{"formula": "orthorhombic Ni16CuGa7Al8", "sg": "Cmm2", "xc": "r2SCAN", "volume of the unit cell (64 atoms) [Å³]": 752.0, "volume per atom [Å³]": 11.75}
{"formula": "orthorhombic Ti3Nb2N5", "sg": "Immm", "xc": "PBEsol", "unit cell volume [Å³]": 195.8, "number of atoms in the cell": 20}
{"formula": "tetragonal AgInSe2", "sg": "P4/mmm", "xc": "LDA", "cell volume V (Z = 1) [Å³]": 85.05, "volume per atom [Å³]": 21.26}
{"formula": "hexagonal NaLi2F3", "sg": "P-62m", "xc": "r2SCAN+rVV10", "cell volume (Z = 1) [Å³]": 74.22}
{"formula": "orthorhombic SrCuO2", "xc": "MACE-MPA-0 (machine-learned potential)", "unit cell volume [Å³]": 221.7, "number of formula units Z": 4, "volume per atom [Å³]": 13.86}
{"formula": "monoclinic CsBaTaSe4", "sg": "P2_1/m", "xc": "r2SCAN+rVV10", "volume of the conventional unit cell (Z = 2) [Å³]": 489.7}
{"formula": "tetragonal CoTeO", "sg": "P4/nmm", "xc": "r2SCAN", "unit cell volume (Z = 2) [Å³]": 106.4}
{"formula": "tetragonal BaAg2Ge2", "sg": "I4/mmm", "xc": "r2SCAN", "cell volume V (10 atoms) [Å³]": 229.9}
{"formula": "tetragonal Ta2RuPtSn2", "sg": "P-4m2", "xc": "r2SCAN", "unit cell volume (Z = 1) [Å³]": 119.1}
{"formula": "tetragonal Cu6MgGe", "sg": "P4/mmm", "xc": "r2SCAN+rVV10", "cell volume V (8 atoms) [Å³]": 99.73, "volume per atom [Å³]": 12.47}
{"formula": "tetragonal CoSb2O4", "sg": "P4_2/mbc", "xc": "PBE", "cell volume [Å³]": 440.6, "number of formula units Z": 4}
{"formula": "Co2NbSi", "sg": "Fm-3m", "xc": "r2SCAN", "volume of the unit cell (Z = 4) [Å³]": 201.0}
{"formula": "orthorhombic Ag7Cu", "sg": "Pmmm", "xc": "r2SCAN", "cell volume V [Å³]": 132.9, "number of formula units Z": 1}
{"formula": "CrB-type ThRu", "xc": "r2SCAN", "volume of the conventional unit cell (Z = 4) [Å³]": 178.5}
{"formula": "rhombohedral AgCu2Bi4", "sg": "R-3m", "xc": "PET-OMat-S (machine-learned potential)", "unit cell volume (hexagonal axes, 21 atoms) [Å³]": 532.3}
{"formula": "PdAu", "sg": "Pm-3m", "xc": "HSE06", "cell volume [Å³]": 32.70, "number of formula units Z": 1}
{"formula": "MnTi2O4", "sg": "Fd-3m", "xc": "CHGNet 0.3.0 (machine-learned potential)", "cell volume V (Z = 8) [Å³]": 646.2}
{"formula": "tetragonal ordered Sn0.5Ge0.5As", "sg": "I-42d", "xc": "HSE06", "cell volume (16 atoms) [Å³]": 403.9}
{"formula": "hexagonal PdSe", "sg": "P6_3mc", "xc": "PBE", "volume of the unit cell [Å³]": 90.95, "number of atoms in the cell": 4, "volume per atom [Å³]": 22.74}
{"formula": "orthorhombic SrZn2GaGe", "sg": "Fmm2", "xc": "PET-OMat-S (machine-learned potential)", "unit cell volume [Å³]": 415.8, "number of formula units Z": 4, "volume per atom [Å³]": 20.79}
{"formula": "SrIr4Sn6", "sg": "I-42m", "xc": "r2SCAN", "unit cell volume (22 atoms) [Å³]": 480.5}
{"formula": "cubic Al12AgAu3", "sg": "Im-3m", "xc": "EAM (force field)", "volume of the conventional unit cell [Å³]": 537.7, "number of formula units Z": 2}
{"formula": "cubic ScTe", "sg": "Fm-3m", "xc": "r2SCAN+rVV10", "unit cell volume (Z = 4) [Å³]": 201.2}
{"formula": "hexagonal Zr2Al", "sg": "P6/mmm", "xc": "PBE", "volume of the unit cell [Å³]": 124.9, "number of atoms in the cell": 6}